First-principles data

r2SCAN+rVV10 run on monoclinic CsSeO3 in Cc finished: density = 4.04 g/cm³, cohesive energy = 3.73 eV/atom